DFT results

SrMg3SiN4 (No. 8) by DFT-r2SCAN -> CBM effective mass 0.33 mₑ
ordered Sc2S2Te0.5Se0.5 (No. 12) by HISS+SOC (remark: doubtful) -> CBM effective mass 0.67 mₑ
ordered Cd0.25Mg0.25Hg0.5S0.75Se0.25 (No. 6) by optB88-vdW -> CBM effective mass 0.06 mₑ
Ba2LaWO6 (P21/c) by r2SCAN+U -> CBM effective mass 0.86 mₑ